compound & symmetry & functional & result \\
\hline
Ca2Ni7AlP3 & I-4m2 & r2SCAN & EFG V$_{zz}$ (Ca) 1.14 ×10²¹ V/m²; EFG asymmetry parameter η at the Ca site 0.11; unsigned quadrupole coupling constant (QCC) of Ca 1.13 MHz; highest NQR transition frequency for Ca 0.242 MHz; EFG V$_{zz}$ (Al) 0.02 ×10²¹ V/m² \\
HN$_3$Th$_2$ & #156 & r2SCAN & EFG V$_{zz}$ (H) 3.78 ×10²¹ V/m²; EFG asymmetry parameter η at the H site 0.00; unsigned quadrupole coupling constant (QCC) of H 0.261 MHz; highest NQR transition frequency for H 0.196 MHz \\
tantalum iridium selenide Ta$_2$IrSe$_6$ & #12 & r²SCAN+rVV10 & EFG V$_{zz}$ (Ta) -19.8 ×10²¹ V/m²; EFG asymmetry parameter η at the Ta site 0.53; unsigned quadrupole coupling constant (QCC) of Ta 1519 MHz; highest NQR transition frequency for Ta 316 MHz \\
potassium thallium vanadium telluride K$_2$TlVTe$_4$ & #121 & r²SCAN+rVV10 & EFG V$_{zz}$ (V) -3.43 ×10²¹ V/m²; EFG asymmetry parameter η at the V site 0.00; unsigned quadrupole coupling constant (QCC) of V 4.31 MHz; highest NQR transition frequency for V 0.923 MHz; EFG V$_{zz}$ (Te) 12.6 ×10²¹ V/m²; EFG asymmetry parameter η at the Te site 0.50 \\
MgBi2 & I4/mmm & r²SCAN+rVV10 & EFG V$_{zz}$ (Mg) 0.29 ×10²¹ V/m²; EFG asymmetry parameter η at the Mg site 0.00; unsigned quadrupole coupling constant (QCC) of Mg 1.40 MHz; highest NQR transition frequency for Mg 0.420 MHz; EFG V$_{zz}$ (Bi) 30.1 ×10²¹ V/m²; EFG asymmetry parameter η at the Bi site 0.00 \\
Pt6CuIn & P4/mmm & r2SCAN & EFG V$_{zz}$ (Cu) -0.08 ×10²¹ V/m²; EFG asymmetry parameter η at the Cu site 0.00; unsigned quadrupole coupling constant (QCC) of Cu 0.449 MHz; highest NQR transition frequency for Cu 0.225 MHz; EFG V$_{zz}$ (In) 0.37 ×10²¹ V/m²; EFG asymmetry parameter η at the In site 0.00 \\
lithium yttrium actinium sulfide Li$_3$Y$_2$AcS$_6$ & #12 & r2SCAN & EFG V$_{zz}$ (Y) 0.92 ×10²¹ V/m²; EFG asymmetry parameter η at the Y site 0.10; EFG V$_{zz}$ (Ac) 13.4 ×10²¹ V/m²; EFG asymmetry parameter η at the Ac site 0.04 \\
intermetallic Sc$_3$PdCu$_2$Al$_3$ & #189 & r2SCAN & EFG V$_{zz}$ (Sc) -0.84 ×10²¹ V/m²; EFG asymmetry parameter η at the Sc site 0.91; unsigned quadrupole coupling constant (QCC) of Sc 4.48 MHz; highest NQR transition frequency for Sc 0.874 MHz; EFG V$_{zz}$ (Pd) 6.56 ×10²¹ V/m²; EFG asymmetry parameter η at the Pd site 0.00 \\
AcKO$_6$Se$_2$ & #148 & r2SCAN & EFG V$_{zz}$ (K) -1.84 ×10²¹ V/m²; EFG asymmetry parameter η at the K site 0.00; unsigned quadrupole coupling constant (QCC) of K 2.69 MHz; highest NQR transition frequency for K 1.34 MHz; EFG V$_{zz}$ (Ac) -3.07 ×10²¹ V/m²; EFG asymmetry parameter η at the Ac site 0.00 \\
lanthanum yttrium iron silicide LaYFe$_2$Si$_4$ & #6 & r2SCAN & EFG V$_{zz}$ (La) 2.68 ×10²¹ V/m²; EFG asymmetry parameter η at the La site 0.74; unsigned quadrupole coupling constant (QCC) of La 13.3 MHz; highest NQR transition frequency for La 2.69 MHz; EFG V$_{zz}$ (Y) 2.19 ×10²¹ V/m²; EFG asymmetry parameter η at the Y site 0.51 \\
sodium lead iodide Na$_6$PbI$_8$ & #225 & r²SCAN+rVV10 & EFG V$_{zz}$ (Na) 0.031 ×10²¹ V/m²; EFG asymmetry parameter η at the Na site 0.68; unsigned quadrupole coupling constant (QCC) of Na 0.079 MHz; highest NQR transition frequency for Na 0.042 MHz; EFG V$_{zz}$ (Pb) 0.00 ×10²¹ V/m² \\
Ag2AlF5 & Cmcm & r2SCAN & EFG V$_{zz}$ (Ag) -6.83 ×10²¹ V/m²; EFG asymmetry parameter η at the Ag site 0.58; EFG V$_{zz}$ (Al) 1.54 ×10²¹ V/m²; EFG asymmetry parameter η at the Al site 0.02; unsigned quadrupole coupling constant (QCC) of Al 5.46 MHz; highest NQR transition frequency for Al 1.64 MHz \\
rhodium tin iridium oxide RhSnIrO$_6$ & #102 & r2SCAN & EFG V$_{zz}$ (Sn) 9.02 ×10²¹ V/m²; EFG asymmetry parameter η at the Sn site 0.39 \\
CaRhAsO6 & P-31c & r2SCAN & EFG V$_{zz}$ (Ca) -1.98 ×10²¹ V/m²; EFG asymmetry parameter η at the Ca site 0.00; unsigned quadrupole coupling constant (QCC) of Ca 1.95 MHz; highest NQR transition frequency for Ca 0.419 MHz; EFG V$_{zz}$ (Rh) -6.88 ×10²¹ V/m²; EFG asymmetry parameter η at the Rh site 0.00 \\
sulphotsumoite (Bi$_3$STe$_2$) & - & r²SCAN+rVV10 & EFG V$_{zz}$ (S) -7.23 ×10²¹ V/m²; EFG asymmetry parameter η at the S site 0.00; unsigned quadrupole coupling constant (QCC) of S 12.1 MHz; highest NQR transition frequency for S 6.07 MHz \\
BiAlPd2Zr2 & I-42d, tetragonal & r2SCAN & EFG V$_{zz}$ (Zr) -4.52 ×10²¹ V/m²; EFG asymmetry parameter η at the Zr site 0.98; unsigned quadrupole coupling constant (QCC) of Zr 19.2 MHz; highest NQR transition frequency for Zr 5.11 MHz; EFG V$_{zz}$ (Al) -0.26 ×10²¹ V/m²; EFG asymmetry parameter η at the Al site 0.00 \\